DFT results

## barium bismuth aluminum selenide (Ba2BiAlSe5) in Cmc21
r2SCAN+rVV10 results
size of the Al NMR quadrupolar coupling C_Q: 4.92 MHz
highest ν_NQR(Al): 1.43 MHz

## iron aluminum germanide (Fe4AlGe) in C2/m
r2SCAN results
size of the Ge NMR quadrupolar coupling C_Q: 17.8 MHz
highest ν_NQR(Ge): 2.96 MHz

## Sc2HfZr in R3m
r2SCAN results
size of the Zr NMR quadrupolar coupling C_Q: 19.3 MHz
highest ν_NQR(Zr): 5.78 MHz

## SrPd2GeSi in P4/nmm
r2SCAN results
size of the Ge NMR quadrupolar coupling C_Q: 51.4 MHz
highest ν_NQR(Ge): 8.57 MHz
main component V_zz of the EFG tensor at Si: -0.69 ×10²¹ V/m²
electric field gradient asymmetry η at the silicon nucleus: 0.00

## lanthanum indium germanide (La5In2Ge2) in Cmce
r2SCAN results
size of the Ge NMR quadrupolar coupling C_Q: 42.8 MHz
highest ν_NQR(Ge): 7.12 MHz

## Fr2AgGa3F12 in R-3m
r2SCAN results
size of the Ga NMR quadrupolar coupling C_Q: 34.3 MHz
highest ν_NQR(Ga): 17.2 MHz

## calcium bismuth manganese oxide (CaBi2MnO6) in R3
r2SCAN+U results
size of the Mn NMR quadrupolar coupling C_Q: 4.67 MHz
highest ν_NQR(Mn): 1.40 MHz

## TaCo4B2 in Cmmm
r2SCAN results
size of the B NMR quadrupolar coupling C_Q: 0.327 MHz
highest ν_NQR(B): 0.165 MHz

## K3Sc3HfSe8 in R-3m
r2SCAN+rVV10 results
size of the Sc NMR quadrupolar coupling C_Q: 1.63 MHz
highest ν_NQR(Sc): 0.339 MHz
main component V_zz of the EFG tensor at Hf: 0.21 ×10²¹ V/m²
electric field gradient asymmetry η at the hafnium nucleus: 0.00
size of the Hf NMR quadrupolar coupling C_Q: 17.2 MHz
highest ν_NQR(Hf): 3.70 MHz

## zinc manganese fluoride (ZnMn2F6) in Pnnm
r2SCAN+U results
size of the Mn NMR quadrupolar coupling C_Q: 12.1 MHz
highest ν_NQR(Mn): 3.32 MHz

## strontium zinc platinum oxide (Sr3ZnPtO6) in R-3c
r2SCAN results
size of the Zn NMR quadrupolar coupling C_Q: 11.0 MHz
highest ν_NQR(Zn): 3.29 MHz
main component V_zz of the EFG tensor at O: 10.3 ×10²¹ V/m²
electric field gradient asymmetry η at the oxygen nucleus: 0.45
size of the O NMR quadrupolar coupling C_Q: 6.34 MHz
highest ν_NQR(O): 1.83 MHz

## lanthanum magnesium rhodium oxide (La2MgRhO6) in P-1
r2SCAN results
size of the Mg NMR quadrupolar coupling C_Q: 1.69 MHz
highest ν_NQR(Mg): 0.487 MHz
main component V_zz of the EFG tensor at Rh: -12.4 ×10²¹ V/m²
electric field gradient asymmetry η at the rhodium nucleus: 0.57